First-principles data

r2SCAN gives Ca2MgTe3 (No. 9) a Te-site bond length averaged over the 4 nearest neighbours of 2.980 Å.